- LiVIrGa (F-43m, No. 216): r²SCAN number of 3d electrons per vanadium atom in filled states 3.9, VBM-referenced center of mass of the occupied V 3d partial DOS -1.86 eV, number of 5d electrons per iridium atom in filled states 8.0, VBM-referenced center of mass of the occupied Ir 5d partial DOS -3.39 eV, number of 4s electrons per gallium atom in filled states 1.2, VBM-referenced center of mass of the occupied Ga 4s partial DOS -7.36 eV
- SnSO<sub>4</sub> (P-1, No. 2): r²SCAN+rVV10 number of 5s electrons per tin atom in filled states 1.8, VBM-referenced center of mass of the occupied Sn 5s partial DOS -3.28 eV, number of 5p electrons per tin atom in filled states 1.0, VBM-referenced center of mass of the occupied Sn 5p partial DOS -4.52 eV, number of 3p electrons per sulfur atom in filled states 1.2, VBM-referenced center of mass of the occupied S 3p partial DOS -7.26 eV
- C<sub>4</sub>H<sub>10</sub>CdN<sub>6</sub>OS<sub>2</sub> (P2/c, No. 13): r²SCAN+rVV10 number of 2p electrons per nitrogen atom in filled states 3.9, VBM-referenced center of mass of the occupied N 2p partial DOS -5.01 eV, number of 1s electrons per hydrogen atom in filled states 0.5, VBM-referenced center of mass of the occupied H 1s partial DOS -7.99 eV, number of 3p electrons per sulfur atom in filled states 4.5, VBM-referenced center of mass of the occupied S 3p partial DOS -1.60 eV
- Pt<sub>3</sub>Cu<sub>2</sub>Zn<sub>4</sub> (C2/m, No. 12): r²SCAN number of 5d electrons per platinum atom in filled states 9.3, occupied Pt 5d band center relative to the Fermi level -3.37 eV, number of 3d electrons per copper atom in filled states 9.8, occupied Cu 3d band center relative to the Fermi level -2.96 eV, number of 3d electrons per zinc atom in filled states 10, occupied Zn 3d band center relative to the Fermi level -7.53 eV
- orthorhombic URu2Al10 (Cmcm): r²SCAN number of 3p electrons per aluminum atom in filled states 2.1, occupied Al 3p band center relative to the Fermi level -3.94 eV
- Tl<sub>3</sub>InNp<sub>2</sub>S<sub>6</sub> (C2/m, No. 12): r²SCAN+rVV10 number of 6d electrons per neptunium atom in filled states 1.9, number of 5f electrons per neptunium atom in filled states 4.2, occupied Np 5f band center relative to the Fermi level -0.74 eV, number of 3p electrons per sulfur atom in filled states 4.6, occupied S 3p band center relative to the Fermi level -3.32 eV
- Li2PbOsCl8 (P-1): r²SCAN+rVV10 number of 6s electrons per lead atom in filled states 2.0, VBM-referenced center of mass of the occupied Pb 6s partial DOS -7.09 eV, number of 6p electrons per lead atom in filled states 1.2, number of 5d electrons per osmium atom in filled states 6.1, VBM-referenced center of mass of the occupied Os 5d partial DOS -3.58 eV, number of 3p electrons per chlorine atom in filled states 5.4
- La5Ir3Al2 (I213): r²SCAN number of 5d electrons per lanthanum atom in filled states 2.2, occupied La 5d band center relative to the Fermi level -2.32 eV, number of 4f electrons per lanthanum atom in filled states 0.2, occupied La 4f band center relative to the Fermi level -1.97 eV, number of 5d electrons per iridium atom in filled states 8.0, occupied Ir 5d band center relative to the Fermi level -2.87 eV
- Ba2Cu2Te4O11Br2 (P-1): r²SCAN+U number of 5p electrons per tellurium atom in filled states 1.9, VBM-referenced center of mass of the occupied Te 5p partial DOS -4.76 eV, number of 4p electrons per bromine atom in filled states 5.7, VBM-referenced center of mass of the occupied Br 4p partial DOS -1.19 eV, number of 2p electrons per oxygen atom in filled states 5.1, VBM-referenced center of mass of the occupied O 2p partial DOS -3.24 eV
- LaGd(PO<sub>4</sub>)<sub>2</sub> (I-4m2, No. 119): r²SCAN number of 5d electrons per lanthanum atom in filled states 1.1, VBM-referenced center of mass of the occupied La 5d partial DOS -3.21 eV, number of 4f electrons per lanthanum atom in filled states 0.2, VBM-referenced center of mass of the occupied La 4f partial DOS -2.00 eV, number of 5d electrons per gadolinium atom in filled states 1.1, VBM-referenced center of mass of the occupied Gd 5d partial DOS -3.16 eV
- Ba<sub>5</sub>Sb<sub>9</sub> (Fdd2, No. 43): r²SCAN+rVV10 number of 5p electrons per barium atom in filled states 6.0, occupied Ba 5p band center relative to the Fermi level -13.97 eV, number of 5s electrons per antimony atom in filled states 1.8, occupied Sb 5s band center relative to the Fermi level -9.11 eV, number of 5p electrons per antimony atom in filled states 3.9, occupied Sb 5p band center relative to the Fermi level -2.38 eV
- Y2TiGaN (P4/mmm): r²SCAN number of 4d electrons per yttrium atom in filled states 1.9, occupied Y 4d band center relative to the Fermi level -2.31 eV, number of 3d electrons per titanium atom in filled states 2.6, occupied Ti 3d band center relative to the Fermi level -1.73 eV, number of 4s electrons per gallium atom in filled states 1.2, occupied Ga 4s band center relative to the Fermi level -6.33 eV
- Ti<sub>5</sub>Al<sub>2</sub>C<sub>3</sub> MAX phase: r²SCAN number of 3d electrons per titanium atom in filled states 2.8, occupied Ti 3d band center relative to the Fermi level -2.41 eV, number of 3p electrons per aluminum atom in filled states 2.4, occupied Al 3p band center relative to the Fermi level -2.48 eV, number of 2p electrons per carbon atom in filled states 3.3, occupied C 2p band center relative to the Fermi level -3.34 eV
- MgTi<sub>2</sub> (I4/mmm, No. 139): r²SCAN number of 3d electrons per titanium atom in filled states 3.0, occupied Ti 3d band center relative to the Fermi level -1.40 eV
- SrCaZn2 (P4/mmm): r²SCAN number of 3d electrons per zinc atom in filled states 10, occupied Zn 3d band center relative to the Fermi level -7.18 eV
- MgIr<sub>3</sub>Si<sub>7</sub> (R-3c, No. 167): r²SCAN number of 5d electrons per iridium atom in filled states 8.1, occupied Ir 5d band center relative to the Fermi level -3.81 eV, number of 3p electrons per silicon atom in filled states 2.8, occupied Si 3p band center relative to the Fermi level -4.68 eV